DFT results

| compound | symmetry | case | theory | remark | result |
|---|---|---|---|---|---|
| CrAlNaF₆ | Imma, No. 74 | - | r2SCAN+U | - | valence-band effective DOS at 300 K 1.2e+21 cm⁻³; spacing between the uppermost valence band and the next one of like spin 0.00 eV |
| CmHO | F4̄3m, No. 216 | - | r2SCAN shifted to the HSE06 gap | - | threshold energy for direct absorption of 10 per micrometer 4.05 eV; α at 589 nm (direct transitions only) 0.00 per μm; ideal PCE at 0.5 μm absorber thickness (direct transitions only) 0.0 % |
| MoO2 | I41/amd | - | r2SCAN+U | - | K_0 181 GPa |
| Os₂EuP₂ | I4/mmm, No. 139 | - | r²SCAN | - | elastic modulus c11 297 GPa; elastic modulus c12 113 GPa; elastic modulus c13 53.1 GPa; elastic modulus c33 66.4 GPa; elastic modulus c44 37.5 GPa; elastic modulus c66 141 GPa |
| Ra2FePaO6 | Fm-3m | - | r2SCAN+U | - | ⟨q_Bader⟩(Ra) 1.62 e; ⟨q_Bader⟩(Fe) 1.92 e; ⟨q_Bader⟩(Pa) 2.84 e; ⟨q_Bader⟩(O) -1.33 e |
| Zr₂₆Ba₃Na₆N₃₉ | P1, No. 1 | - | r²SCAN | - | formation energy from the elements -1.61 eV per atom |
| two-layer CrPS₄ | - | - | r2SCAN+rVV10 | this method failed a lab check: work of separation | W_sep 0.257 J/m2 |
| RuCoZr₂ | P4/mmm, No. 123 | - | r2SCAN+SOC | - | orbital moment μ_L of Co for spins parallel to the c axis 0.049 μ_B; orbital moment μ_L of Ru for spins parallel to the c axis 0.004 μ_B; orbital moment μ_L of Co for spins parallel to the a axis 0.050 μ_B; orbital moment μ_L of Ru for spins parallel to the a axis 0.003 μ_B |
| Ba6Rh5O15 | R32 | - | r²SCAN | - | energy above the convex hull 0.0 meV atom⁻¹; atomisation energy per atom 5.14 eV per atom; D_calc 6.70 g/cm^3 |
| trirutile zinc tantalate | - | (110) face, top layer 2 O, then O | r²SCAN | - | surface energy per unit area 1.05 J/m2 |
| La8SiP3Cl4 | R-3m | - | r2SCAN+rVV10 | - | orbital-resolved DOS at E_F for La 5d (eV⁻¹ per La atom) 0.76; orbital-resolved DOS at E_F for La 4f (eV⁻¹ per La atom) 0.13; orbital-resolved DOS at E_F for Si 3p (eV⁻¹ per Si atom) 0.10; orbital-resolved DOS at E_F for P 3p (eV⁻¹ per P atom) 0.047; orbital-resolved DOS at E_F for Cl 3p (eV⁻¹ per Cl atom) 0.045 |
| CsCl-type iron monoaluminide | - | under uniaxial strain of +2% in the [110] direction | PBEsol+DMFT | - | maximum long-time d-shell magnetic moment in the paramagnetic phase 0.613 μ_B; maximum equal-time d-shell moment 1.741 μ_B; quasiparticle mass enhancement 1.769 |
| Ge2MoO6 | C2/c | (110) surface, ending in Ge over 3 O, from the bulk band edges | HSE06 | - | surface ionization potential (IP) 6.67 eV |
| Sr4RhTaO8 | Cmmm | Rh on Ta's site, in the growth that favours it most | r2SCAN with HSE06 band edges | - | E_form at the VBM (q = -2) 2.71 eV; E_form at the VBM (q = -3) 5.80 eV; E_form at the VBM (q = -4) 9.53 eV |
| cubic InAs(110) deposited on cubic RbCaF₃(110) | - | - | r2SCAN+rVV10 with HSE06 band edges | - | valence band offset (InAs relative to RbCaF₃) 5.38 eV; conduction band offset (InAs relative to RbCaF₃) -3.05 eV |
| In₂AuCa | Cmcm, No. 63 | - | PBEsol+SOC | - | electron–phonon coupling constant λ 0.26; relative contribution of the three lowest phonon branches to λ 31 %; superconducting transition temperature 0.00 K; anisotropic superconducting transition temperature 0.00 K; phonon-enhanced Sommerfeld coefficient 3.7 mJ/(K² mol of formula units); total DOS at the Fermi level (both spins) 0.31 per eV per atom |
| GaNbF₆ | P312, No. 149 | biaxially strained by +1.6% in the (0001) plane, cell otherwise fixed | WC | - | theoretical direct gap E_g,dir 3.461 eV |
| GaAgMgSc | F4̄3m, No. 216 | - | r²SCAN | - | free-carrier plasma frequency 5.31 eV; r.m.s. Fermi speed 7.85 ×10⁵ m/s; λ × ρ_0 13.8 ×10⁻¹⁶ Ω m² |
| Nb4RhIr3 | Pmmm | (010) surface, ending in Nb2Ir2 over Nb2RhIr | r²SCAN | - | work function φ 4.54 eV |
| P41212 SiO2(100) on P43212 ZnP2(001), fit 2 | - | - | r2SCAN+rVV10 | - | closest atomic contact across the interface 1.85 Å |
| CuBC4N4 | P-43m | -1.5% uniaxial strain along [001] | r²SCAN | without LO-TO splitting | highest phonon wavenumber at q = 0 (without LO–TO splitting) 2315 1/cm |
| HfRh6Ga | P4/mmm | - | r²SCAN | - | elastic modulus c11 394 GPa; elastic modulus c12 120 GPa; elastic modulus c13 199 GPa; elastic modulus c33 324 GPa; elastic modulus c44 148 GPa; elastic modulus c66 50.1 GPa |
| Ga₃YN₄ | I4̄2m, No. 121 | - | r²SCAN | - | theoretical direct gap E_g,dir 2.407 eV |
| KV(HPO3)2 | Cmc21 | - | r2SCAN+U | - | elastic modulus c11 186 GPa; elastic modulus c12 59.7 GPa; elastic modulus c13 23.9 GPa; elastic modulus c22 171 GPa; elastic modulus c23 24.3 GPa; elastic modulus c33 46.3 GPa |
| disilicon dinitride oxide (Si₂ON₂) | Cmc2₁, No. 36 | Na dopant on a Si site | r2SCAN with HSE06 band edges | - | zero-phonon line for electron capture in charge state -2 3.06 eV; Franck-Condon shift d_FC for capture of an electron by a center of charge -2 0.98 eV; avg. phonon energy (e⁻ capture at q = -2) 99 meV; Huang–Rhys factor (lower bound) for electron capture in the -2 charge state 9.9; configuration-coordinate crossing-point barrier for electron capture by the -2 charge state 1.11 eV; PL band maximum ħω_max for radiative capture of a CBM electron in charge state -2 2.08 eV |
| LaVO4 | P21/c | interstitial H | the study of a defect in HSE06 (with r2SCAN's lattice and size correction) | - | donor ionisation energy E_C − E_D calculated with HSE06 1.79 eV; HSE06-calculated depth ΔE of the deepest defect level from the closer of E_c and E_v 1.79 eV; HSE06 formation energy of H_i⁺ at the VBM (H₂ gas reference) -2.55 eV |
| barite-type europous sulfate | - | - | r²SCAN | - | magnetic moment 1.17 Bohr magnetons per atom |
| GaAu₂Mg | Fm3̄m, No. 225 | +2.4% equibiaxial strain in (001) | r2SCAN+D4 | doubtful | average Fermi velocity 11.43 10⁵ m/s |
| dihafnium nitride (Hf₂N) | P3̄m1, No. 164 | - | HSE12s | - | volume per atom 15.6 Å³/atom |
| PrCoGe3 | I4mm | - | r²SCAN | - | optical dielectric constant (real part, 633 nm) 3.1; imaginary part of the dielectric function at 633 nm 29 |
| SnCuLaS₃ | Pnma, No. 62 | - | r²SCAN | - | hole effective mass along the b axis 0.23 m_e; hole effective mass along the a axis 0.30 m_e; effective hole mass along the crystallographic c axis 4.4 m_e |
| NiCo₂FeSr₂P₄ | P4̄m2, No. 115 | - | r²SCAN | - | K_0 87 GPa |